Zn3CoO4 [Pmn21], face: (2 1 0), u: Co 4 by r2SCAN+U with 4 eV on Co -> O₂ evolution overvoltage 1.02 V, ΔG_O* − ΔG_OH* 2.25 eV, OH adsorption free energy 0.78 eV